Simulation summary

Formula  Symmetry  Method  Shear modulus [GPa]  Young's modulus [GPa]  Poisson ratio  Density [g/cm³]  Hydrostatic bulk modulus [GPa]  Universal anisotropy index
Sn3MgSr  No. 119  r²SCAN  4.8  13.9  0.44  5.22  37.7  2.6
Ni3La4C5  No. 12  r²SCAN  35.9  95.5  0.33  6.51  90.9  1.7